Computed values

## Sc2CeS4(001) slab (space group Cmcm, no. 63)
r2SCAN results
surface energy: 0.8 J/m2

## Fm-3m RbF(100) on Fm-3m CaS(100)
r²SCAN+rVV10 with HSE06 band edges results
valence offset (film less substrate): -4.61 eV
conduction offset (film less substrate): -0.265 eV

## PtRuGd2 (space group P4/mmm, no. 123)
r2SCAN results
interband ε2 (3 eV): 13
interband ε2 (5 eV): 8.3

## Al4GaP5 (space group Imm2, no. 44), positive charge carriers (holes)
r²SCAN + spin-orbit coupling results
highest power factor over relaxation time (300 K): 19 ×10¹⁰ W/(m K² s)
highest power factor over relaxation time (600 K): 49 ×10¹⁰ W/(m K² s)
highest power factor over relaxation time (900 K): 84 ×10¹⁰ W/(m K² s)

## TaZrSb (space group I4/mmm, no. 139)
r2SCAN results
absorption of a small sphere in water (400 to 700 nm): 15 μm²/μm³
absorption of a small sphere in water (700 to 1350 nm): 5.1 μm²/μm³

## Ba3CaRu2Se9 (space group P-3m1)
MACE-MPA-0 (machine-learned potential) results
volume: 28 Å³/atom

## SrRh2Zn, (11-20) film, about 11 Å thick (on the ordered crystal's own axes)
PBEsol results
density of states within about 0.2 eV of the Fermi level: 0.933 states/eV per atom

## In2Ag2Te3S (space group C2, no. 5)
r²SCAN+rVV10 and r²SCAN results
mean electronic permittivity: 9.05

## C6H16I4N2Pb (space group P21/c)
r²SCAN+rVV10 results
energy above hull: 134 meV/atom
cohesive energy: 3.76 eV/atom
density: 3.23 g/cm³
formation energy with spin-orbit coupling: -0.226 eV/atom

## tetragonal bismuth oxide iodide (space group P4/nmm, no. 129)
r²SCAN+rVV10 shifted to the HSE06 gap results
refractive index at 589 nm (across c): 2.94
refractive index at 589 nm (along c): 2.65

## GaPt4MgSc2 (space group R-3m, no. 166)
r2SCAN results
field gradient's asymmetry (Ga): 0.00
quadrupole coupling size (Ga): 1.39 MHz
highest NQR line (Ga): 0.695 MHz

## GaNi2Zr2 (space group P4/mbm, no. 127)
r2SCAN results
states at the Fermi level: 0.58 per eV per atom